Within GGA-PBEsol, Sr2CdMoO6 in I4/m is found to have a cell volume (Z = 2) of 267.3 Å³.
ScCo2Hf in Fm-3m was studied in HSE03, where its conventional cell volume (Z = 4) equals 260.4 Å³ and its volume per atom equals 16.28 Å³.
Within HSE, Bi2TiO5 in Cmc21 is found to have a unit-cell volume (32 atoms) of 513.3 Å³.
Cu2O (cuprous oxide) in Pn-3m was studied in PBEsol+D3(BJ), where its unit-cell volume equals 74.71 Å³, its number of formula units Z equals 2 and its volume per atom equals 12.45 Å³.